Compound; Symmetry; Case; Theory; Remark; Binding energy of one added S atom [eV]; Volume that one added S atom takes up [Å³]
Ba2FeUO6; Fm-3m; interstitial sulfur atom (S_i); r²SCAN+U; with one O atom pushed out of its site; -3.43; 24.0